Calculations on the (11-20) face of SrCaAu2Ga2 intermetallic [#164] (thickness t = 9.1 Å) with PBEsol yield a surface energy of 0.96 J/m².